MgCdZn2Se4 (I-42m), Se vacancy by r²SCAN+rVV10 with HSE06 band edges → zero phonon line (hole capture at charge +1) 1.36 eV, relaxation energy (hole capture at charge +1) 1.27 eV, mean phonon energy (hole capture at charge +1) 14 meV, lower bound on the Huang Rhys factor (hole capture at charge +1) 93.5, classical barrier to nonradiative capture (hole capture at charge +1) 0.00 eV